Simulation summary

tetragonal RuPdSi in P4/nmm; r²SCAN; volume of the conventional unit cell: 88.68 Å³; number of formula units Z: 2